Computed values

Calculations on Ba2Mn2Sb2O in P63/mmc with r2SCAN+rVV10 yield a total magnetic moment per formula unit of 0.00 μ_B. With r2SCAN meta-GGA, we obtain for YBaKRbSe3I in P21/m, monoclinic a net magnetic moment of 0.00 μB/formula unit. With GGA-PBEsol, we obtain for PdCo4Fe in Cm, monoclinic (remark: another spin order may be lower) a magnetic moment of 9.48 μB per formula unit. With r2SCAN meta-GGA, we obtain for Li2VPO4F2 in C2, monoclinic a total magnetic moment of 0.00 μB per formula unit. With r2SCAN+rVV10, we obtain for HgCd2Te3 in Cmc21 a net magnetic moment of 0.00 μB/formula unit. With r2SCAN meta-GGA, we obtain for Mg2Ag2TeO6 in C2/m, monoclinic a magnetic moment per formula unit of 0.00 μB. With r2SCAN+U, we obtain for V5Cs2O13 in I4mm, tetragonal a magnetic moment of 0.00 μB/formula unit. Calculations on Pt3FeMn4 in Pmmm, orthorhombic with BEEF-vdW (remark: another spin order may be lower) yield a total spin moment of 16.89 μB/formula unit.